According to r2SCAN, orthorhombic ZrNiSrS3 in Cmcm, orthorhombic has an absorptance averaged over the solar spectrum in the opaque limit of 64 %, a light transmittance τv of a 10 nm layer of 40 %, a hyperbolic bandwidth of 0.00 eV and an interband ε2 averaged over 800–2500 nm of 5.2.